Simulation summary

r2SCAN gives BaSrAu2In2 in P-3m1 an interband ε2 (3 eV) of 3.1 and an interband ε2 (5 eV) of 5.6. r2SCAN predicts that BaGa2InMg in I-4m2 has an interband ε2 (3 eV) of 16 and an interband ε2 (5 eV) of 5.0. r2SCAN predicts that Cu15SiZn4 in P4/mmm has an interband ε2 (3 eV) of 7.9 and an interband ε2 (5 eV) of 6.6. r2SCAN predicts that CaAu4Si2 in Cmmm has an interband ε2 (3 eV) of 11 and an interband ε2 (5 eV) of 6.1. r2SCAN predicts that Sc8Te in P-62m has an interband ε2 (0.5 eV) of 22, an interband ε2 (0.75 eV) of 17, an interband ε2 (1 eV) of 24, an interband ε2 (1.25 eV) of 25, an interband ε2 (1.5 eV) of 24 and an interband ε2 (2 eV) of 21. r2SCAN gives Ca2LiRh3 in R-3m an interband ε2 (0.5 eV) of 25, an interband ε2 (0.75 eV) of 30, an interband ε2 (1 eV) of 49, an interband ε2 (1.25 eV) of 29, an interband ε2 (1.5 eV) of 16 and an interband ε2 (2 eV) of 14. r2SCAN predicts that AuPd2W in P4/mmm has an interband ε2 (3 eV) of 21 and an interband ε2 (5 eV) of 8.2. r2SCAN predicts that Ca2O3Sc in Immm has an interband ε2 (0.5 eV) of 7.6, an interband ε2 (0.75 eV) of 1.8, an interband ε2 (1 eV) of 0.49, an interband ε2 (1.25 eV) of 0.78, an interband ε2 (1.5 eV) of 0.67 and an interband ε2 (2 eV) of 0.97.